At the r2SCAN+rVV10 level, brownmillerite Ba2In2O5(100) deposited on cubic KMnF3(100) shows a minimum interfacial distance of 2.01 Å.
At the r2SCAN level, Rb2Sc3F11 [P21/m] shows a mean atoms-in-molecules (AIM) basin volume for Rb of 25.7 Å3, a mean atoms-in-molecules (AIM) basin volume for Sc of 8.0 Å3 and a mean atoms-in-molecules (AIM) basin volume for F of 15.2 Å3.
At the r2SCAN+rVV10 level, Tl3Pm2YSe6 [C2/m] (remark: 4f levels left out) shows an energy above hull (E_hull) of 2 meV atom⁻¹, a ρ_calc of 6.88 g/cm3 and a formation energy with SOC of -1.564 eV atom⁻¹.
According to r2SCAN, face-centered cubic elemental rhodium has an avg. on-site spring constant k of Rh of 191 N/m.
At the WC level, Na3F2Cl [P-3m1, No. 164] (remark: doubtful) shows a mh* (harmonic average over directions) of 1.159 m_0.
At the r2SCAN level, Sc2GeTe [R3m] shows a DOS at the Fermi level (SOC included) of 0.17 per eV per atom.
According to r2SCAN, Tl2Ni3Se4 [Fmmm, No. 69] has an energy above hull (E_hull) of 9 meV atom⁻¹, an energy of cohesion of 3.52 eV atom⁻¹, a ρ_calc of 7.33 g/cm3 and a formation energy with SOC of -0.348 eV atom⁻¹.
At the r2SCAN level, Sr3Be2O5 [P2_1/c, No. 14] shows an elastic modulus c11 of 102 GPa, an elastic modulus c12 of 40.6 GPa, an elastic modulus c13 of 61.0 GPa, an elastic modulus c22 of 208 GPa, an elastic modulus c23 of 56.1 GPa and an elastic modulus c33 of 148 GPa.